compound	symmetry	system	method	result
monoclinic V₃Te₂Se₄	Cm, no. 8	+1% uniaxial strain parallel to [010]	r2SCAN+D3(BJ)	mean density of states in a window of roughly ±0.2 eV centred on EF 0.479 states/eV per atom; strain energy 0.497 meV atom⁻¹; uniaxial stress (tension positive) 1.039 GPa
tetragonal Nb₅Se₄	I4/m, no. 87	+3% (110) biaxial strain	PBEsol	mean density of states in a window of roughly ±0.2 eV centred on EF 0.560 states/eV per atom; strain energy 22.59 meV atom⁻¹; average in-plane stress (tensile positive) 6.312 GPa
monoclinic Y₂Ta₂C₃ (001)	C2/m, no. 12	d_slab = 10.9 Å	HSE06	mean density of states in a window of roughly ±0.2 eV centred on EF 0.286 states/eV per atom
monoclinic ordered IrNiGe₁.₅Si₀.₅	Pm, no. 6	-	PBEsol	mean density of states in a window of roughly ±0.2 eV centred on EF 0.272 states/eV per atom
rhombohedral NbIr₃Si₄	R3, no. 146	-	r2SCAN	mean density of states in a window of roughly ±0.2 eV centred on EF 0.381 states/eV per atom
La2Al2Pb3Ge	P3m1	+1.6% uniaxial strain along [11-20]	SG4	mean density of states in a window of roughly ±0.2 eV centred on EF 0.543 states/eV per atom
MgYAu2Zn2	P-3m1	-	r2SCAN	mean density of states in a window of roughly ±0.2 eV centred on EF 0.408 states/eV per atom; polarization-averaged intraband plasma energy 6.085 eV; intraband plasma energy for polarisation parallel to the basal plane 6.202 eV; intraband plasma energy for polarisation parallel to the c axis 5.843 eV; orientation-averaged ρλ product 11.17 10⁻¹⁶ Ω m²; ab-plane ρ × λ 10.63 10⁻¹⁶ Ω m²
hexagonal TaNiGe	P6̄2m, no. 189	-	PBEsol	mean density of states in a window of roughly ±0.2 eV centred on EF 0.754 states/eV per atom; G_Hill 99.11 GPa; E_Hill 257.7 GPa; elastic stiffness coefficient c11 326.7 GPa; elastic stiffness coefficient c12 143.5 GPa; elastic stiffness coefficient c13 171.8 GPa